Task: estimate the TPSS result for Li₂Ba₂AsBi in Pmma, no. 51 (remark: doubtful: it includes the strain energy of another functional's geometry).
Answer: total energy with respect to the P6̄m2-ordered phase 1.052 meV/atom